formula & space group & method & result \\
\hline
C$_{11}$H$_{10}$F$_{2}$O$_{2}$ & P-1, no. 2 & r²SCAN+SOC & spin-splitting energy ΔE (VB) 0.00 meV; VB spin-splitting coefficient α 0.00 eV Å; spin splitting Δ$_{CB}$ 0.00 meV; spin-splitting coefficient α for conduction electrons 0.00 eV Å \\
C$_{13}$H$_{10}$BrN$_{5}$O$_{8}$ & P1, no. 1 & r²SCAN+SOC & spin-splitting energy ΔE (VB) 0.00 meV; spin splitting Δ$_{CB}$ 0.00 meV \\